Formula & Symmetry & System & Functional & Remark & Result \\
\hline
FeZn13 & C2/m & neutral Zn vacancy, site 8j at 0.08 0.29 0.81, Zn-rich & DFT (r2SCAN) & - & unrelaxed E_form 0.62 eV; net magnetic moment change Δμ 0.2 μ_B \\
TaYN2 & Pnma & v_N^× center, site 4c at 0.24 0.25 0.5, N-rich & DFT (r2SCAN) & - & unrelaxed E_form 3.79 eV; net magnetic moment change Δμ 0.0 μ_B \\
TaInSr2O6 & C2/m & v_O^× center, site 8j at 0.04 0.26 0.3, O-rich & DFT (r2SCAN) & - & unrelaxed E_form 6.22 eV; net magnetic moment change Δμ 0.0 μ_B \\
dihafnium silicide & I4/mcm & v_Si^× center, Si-rich & DFT (r2SCAN) & - & unrelaxed E_form 3.81 eV \\
hexagonal Mn3Ge & P63/mmc & neutral Mn vacancy, Mn-rich & DFT (r2SCAN) & - & unrelaxed E_form 0.72 eV; net magnetic moment change Δμ -1.7 μ_B \\
Ga2AlSb3 & I-4m2 & neutral Ga vacancy, Ga-rich & r²SCAN+rVV10 & - & unrelaxed E_form 3.01 eV \\
La5Si3O13 & P63/m & v_O^× center, site 6h at 0.53 0.12 0.25, O-rich & DFT (r2SCAN) & Another defect let the crystal relax to a form that is 13 meV per atom lower, so the crystal is unstable at 0 K & unrelaxed E_form 6.22 eV \\
Cu2O & Cmcm & neutral O vacancy, O-rich & DFT (r2SCAN) & - & unrelaxed E_form 3.70 eV; net magnetic moment change Δμ 0.0 μ_B \\
Ti3TaC4 & Cmmm & neutral C vacancy, site 4i at 0 0.25 0, C-rich & DFT (r2SCAN) & - & unrelaxed E_form 1.50 eV; net magnetic moment change Δμ 0.0 μ_B \\
LaRh2Si2 & I4/mmm & neutral Rh vacancy, Rh-rich & DFT (r2SCAN) & - & unrelaxed E_form 3.05 eV; net magnetic moment change Δμ 0.0 μ_B \\
tetragonal dimolybdenum boride & - & v_Mo^× center, Mo-rich & DFT (r2SCAN) & Another defect let the crystal relax to a form that is 6 meV per atom lower, so the crystal may be unstable, though in a metal so small a gain may come from the sampling of k-points & unrelaxed E_form 3.10 eV; net magnetic moment change Δμ 0.0 μ_B \\
hexagonal pentavanadium trisilicide & - & Va_V^× center, site 4d at 1/3 2/3 0, V-rich & DFT (r2SCAN) & - & unrelaxed E_form 2.70 eV; net magnetic moment change Δμ 0.5 μ_B \\
monoclinic indium niobate & - & v_Nb^× center, Nb-rich & DFT (r2SCAN) & - & unrelaxed E_form 18.80 eV; net magnetic moment change Δμ 1 μ_B \\
CaPtSi & P213 & neutral Ca vacancy, Ca-rich & DFT (r2SCAN) & - & unrelaxed E_form 3.59 eV; net magnetic moment change Δμ 0.0 μ_B \\
Mg2VO7P & Cm & Va_P^× center, P-rich & DFT (r2SCAN) & - & unrelaxed E_form 17.03 eV; net magnetic moment change Δμ 1 μ_B \\
Y7LaO12 & I212121 & v_O^× center, site 8d at 0.15 0.37 0.1, O-rich & DFT (r2SCAN) & - & unrelaxed E_form 7.08 eV; net magnetic moment change Δμ 0.0 μ_B \\
GaZn2AgSe4 & I-42m & v_Ag^× center, Ag-rich & DFT (r2SCAN) & - & unrelaxed E_form 1.27 eV \\
orthorhombic gadolinium scandate & - & v_Gd^× center, Gd-rich & DFT (r2SCAN) & - & unrelaxed E_form 15.04 eV; net magnetic moment change Δμ 6 μ_B \\
ZrRu3C & Pm-3m & neutral Zr vacancy, Zr-rich & DFT (r2SCAN) & - & unrelaxed E_form 5.48 eV; net magnetic moment change Δμ 0.0 μ_B \\
ZnMgS2 & P-4m2 & v_S^× center, S-rich & DFT (r2SCAN) & - & unrelaxed E_form 4.74 eV; net magnetic moment change Δμ 0.0 μ_B \\
beta-digallium triselenide & Cc & v_Se^× center, site 4a at 0.13 0.41 0.36, Se-rich & DFT (r2SCAN) & - & unrelaxed E_form 2.65 eV; net magnetic moment change Δμ 0.0 μ_B \\
Ba4KSb3O & I4/mcm & v_Sb^× center, site 8h at 0.38 0.88 0, Sb-rich & r²SCAN+rVV10 & - & unrelaxed E_form 2.65 eV \\
Ba2CuO2Cl & R-3m & neutral Ba vacancy, Ba-rich & DFT (r2SCAN) & - & unrelaxed E_form 7.72 eV; net magnetic moment change Δμ 2 μ_B \\
InRhCa & Pnma & v_Rh^× center, Rh-rich & DFT (r2SCAN) & - & unrelaxed E_form 1.03 eV; net magnetic moment change Δμ 0.0 μ_B \\